DFT results

With HSE06 with spin–orbit coupling, we obtain for conduction-band electrons in La2CuAlS5 (Cmc2_1, orthorhombic) a Seebeck coefficient at 300 K (doping 1e+18 per cm³) of -456 μV/K, a Seebeck coefficient at 300 K (doping 1e+19 per cm³) of -262 μV/K, a Seebeck coefficient at 300 K (doping 1e+20 per cm³) of -97 μV/K and a Seebeck coefficient at 300 K (doping 1e+21 per cm³) of -21 μV/K.
Calculations on RbMoCl6 (Cm, monoclinic) with r2SCAN+U+rVV10 shifted to the HSE06 gap yield a refractive index at long wavelengths of 2.12, an electronic permittivity of 4.50, a refractive index at 589 nm of 2.84, a birefringence at long wavelengths of 0.172, a birefringence at 589 nm of 0.603 and an onset of direct absorption at 1 per μm of 1.96 eV.